Computed values

Calculations on free carriers (electrons) in Mg4ZnO5 (magnesium zinc oxide) (space group No. 12) with HSE06 with spin–orbit coupling yield a Seebeck coefficient S at room temperature and doping concentration 1e+18 cm⁻³ of -357 uV/K, a Seebeck coefficient S at room temperature and doping concentration 1e+19 cm⁻³ of -171 uV/K and a Seebeck coefficient S at room temperature and doping concentration 1e+20 cm⁻³ of -48 uV/K. With r2SCAN meta-GGA, we obtain for K12WO6 (potassium tungsten oxide) (space group No. 148) a polarization contrast in reflectance at 633 nm of 10 points, a mean imaginary relative permittivity ε″ due to interband transitions in the 800–2500 nm range of 6.9, an average C_abs/V of a small sphere in water (λ = 700–1350 nm) of 45.3 μm² per μm³ and an average C_abs/V of a small sphere in water (λ = 400–700 nm) of 13.4 μm² per μm³. Calculations on Mn3InC (manganese indium carbide) (space group No. 221) with r2SCAN meta-GGA yield a bulk modulus of 114 GPa. With WC, we obtain for Hg4Mg6SSeTe8 (space group No. 6) (remark: doubtful: it includes the strain energy of another functional's geometry) an energy of mixing ΔE_mix (reference states: Mg3Hg2STe4 and Mg3Hg2SeTe4, both in space group R3m) of -0.928 meV/atom.